Within r2SCAN meta-GGA, Cu4NiSi2S7 (#1) is found to have a vibrational free energy at 50 K of 45 meV per atom, a vibrational free energy at 100 K of 42 meV per atom, a vibrational free energy at 200 K of 27 meV per atom, a vibrational free energy at 298 K of 3 meV per atom, a vibrational free energy at 600 K of -110 meV per atom and a vibrational free energy at 1000 K of -319 meV per atom. Cu3(SeO3)2F2 (C2/m) was studied in r2SCAN+rVV10, where its in-plane conduction-band effective mass equals 9.3 mₑ, its density-of-states mass of conduction electrons equals 16 mₑ, its electron effective density of states (Nc) at 300 K equals 1.6e+21 cm^-3, its energy distance to the next-lowest conduction band with the same spin orientation equals 0.00 eV, its mh* equals 12 mₑ and its hole effective mass parallel to the layers equals 11 mₑ.